Computed values

- rhombohedral iron cobalt ruthenium germanide (FeCoRuGe) in R3m: DFT (r2SCAN) volume per atom 12.5 Å3/atom